First-principles data

tetragonal LiSbSe<sub>2</sub> in I4<sub>1</sub>/amd was studied in r2SCAN, where its volume equals 23.1 Å^3/atom.

tetragonal Zr<sub>4</sub>Ta<sub>2</sub>BiSb in P4/mmm (1:1 superlattice) was studied in PBEsol, where its volume equals 20.8 Å^3/atom.

Within r2SCAN, tetragonal TiHf<sub>3</sub> in P4/mmm is found to have a volume of 21.0 Å^3/atom.

tetragonal MoNi<sub>9</sub>As<sub>2</sub> in P4/mmm (+1.2% (110) biaxial strain) was studied in SevenNet-l3i5 (machine-learned potential), where its volume equals 11.6 Å^3/atom.

Within r2SCAN, rhombohedral CaRhIr<sub>2</sub>Al<sub>4</sub> in R-3m is found to have a volume of 16.7 Å^3/atom.

tetragonal CoPt<sub>2</sub>Ni in I4/mmm was studied in PET-OMat-S (machine-learned potential), where its volume equals 13.4 Å^3/atom.

Within CHGNet 0.3.0 (machine-learned potential), ZnGa2Se4 in Fd-3m is found to have a volume of 22.3 Å^3/atom.

trigonal MgCd<sub>2</sub>S<sub>3</sub> in P3m1 (+1.2% (0001) biaxial strain) was studied in PBEsol, where its volume equals 24.3 Å^3/atom.